compound	space group	system	method	result
Li2Ba2US5	C2/m, No. 12	at T = 300 K	DFT (r2SCAN)	κL along a in a single 100 nm grain 1.4 W/m·K; κL along b in a single 100 nm grain 2.9 W/m·K; lattice thermal conductivity along the c axis within a single 100 nm grain 1.1 W/m·K
Sr3Fe2O5	Immm, No. 71	-	hybrid DFT (HSE06)	magnetization M 0.00 μB/atom
LaAuTe2	P-42_1m, No. 113	-	r2SCAN+rVV10	energy separation between the two highest valence bands 0.00 eV
InAl3P4	Amm2	+2% biaxial strain in the (100) plane	MACE-MPA-0 (machine-learned potential)	total energy per atom referenced to zero strain 9.583 meV per atom; mean in-plane normal stress in the tension-positive convention 3.427 GPa
Mg(HSeO3)2·4H2O	C2/c, No. 15	-	r2SCAN+rVV10	B0 33 GPa
Rb4CaBr6	R-3c	electrons	r2SCAN + SOC	thermoelectric power at 600 K and a carrier density of 1e+18 cm⁻³ -459 μV/K; thermoelectric power at 600 K and a carrier density of 1e+19 cm⁻³ -264 μV/K; thermoelectric power at 600 K and a carrier density of 1e+20 cm⁻³ -100 μV/K
Rb3Ce3ZrS8	R-3m, No. 166	-	r2SCAN+rVV10 shifted to the HSE06 gap	n(E ⊥ c) at 589 nm 2.17; index of refraction for c-polarized light (589 nm) 1.99
C18H16MnN5O4	P-1, No. 2	-	r2SCAN+rVV10	formation energy -0.19 eV per atom
LiNbTeO6	R3	-	hybrid DFT (HSE06)	calculated minimum direct band gap 4.09 eV; calculated band gap with SOC 3.83 eV
C33H33Fe3MoO3P3	R3, No. 146	-	r2SCAN + SOC	Eg (r2SCAN+SOC) 3.01 eV
Ni2Mn3O8	C2/m, No. 12	(31-1) facet, terminated by O over MnO2, from the bulk band edges	hybrid DFT (HSE06)	CBM depth below vacuum 4.67 eV
In8SiO14	Pmc21	-	r2SCAN with independent particles and HSE06's gap, at long wavelengths	IPA birefringence Δn(0) in the static limit 0.006; independent-particle refractive index in the long-wavelength limit 1.88
Bi3S4Cl	C2/m, No. 12	-	r2SCAN+rVV10	nearest-neighbour Bi–S distance 2.70 angstrom; nearest-neighbour Bi–Cl distance 3.19 angstrom
BaAl2Ga2O7	P6_3/m, No. 176	P = 4.5 GPa	hybrid DFT (HSE06)	unit-cell edge length a 4.969 angstrom; unit-cell edge length c 13.34 angstrom; ρ 5.156 g/cc; average nearest-neighbour interatomic distance 1.872 angstrom; shortest Ba–X distance (X in the first shell) 2.750 angstrom; longest center-to-vertex distance in the Ba coordination polyhedron 2.869 angstrom
Sr3P4	Fdd2, No. 43	-	r2SCAN and r2SCAN+rVV10	largest electro-optic tensor element rij 1.19 pm/V; (n³r)_max 29.6 pm/V; highest n³r normalized by the relative permittivity in the field direction 2.15 pm/V
SrBi2O(BO3)2	P6_3/m, No. 176	-	r2SCAN+rVV10	ratio of bulk modulus to shear modulus 2.06; longitudinal sound velocity 4.42 km/s; shear sound velocity 2.40 km/s; average sound velocity 2.68 km/s; ΘD 341 K; minimum phonon thermal conductivity 0.94 W/m·K
AlIn3AsBi3	Pmm2	-	DFT (r2SCAN)	formation energy -0.13 eV per atom
BZBP (Ba3ZnB5O10(PO4))	Pmn2_1, No. 31	-	DFT (r2SCAN)	elastic stiffness C44 27.1 GPa; elastic stiffness C55 70.1 GPa; elastic stiffness C66 44.1 GPa
Sr2ScUO6	P21/c	-	r2SCAN+U	local magnetic moment on U 0.89 μ_B
ordered Mg0.5Hg0.5Te	R3m, No. 160	-	HSE06 + SOC	number density of carriers of each sign without doping at 600 K 5.8e+15 cm⁻³; number density of carriers of each sign without doping at 900 K 1.4e+17 cm⁻³
Ca7NiIr2O12	R32	at 300 K	r2SCAN+U	κL along a 1.7 W/m·K; lattice contribution to the b-axis thermal conductivity 1.7 W/m·K; LTC along the c-axis 2.6 W/m·K
HfZr2Ni4Sb4	I-42m	(101) surface	the study of adsorption in BEEF-vdW (on RPBE's structures)	σ_BEEF-vdW(ΔE_ads(C)) 0.23 eV; BEEF-vdW ensemble spread in ΔE_ads(CH3) 0.13 eV; σ_BEEF-vdW(ΔE_ads(C) − ΔE_ads(CH3)) 0.23 eV
NiCu3	Pmmm	-	vdW-DF	volume 12.2 Å3/atom
CsRb2P	Fm-3m, No. 225	lattice fixed to that of CsRb2As	DFT (r2SCAN)	lowest optical phonon frequency at Γ (imaginary shown as negative) 51.20 cm^-1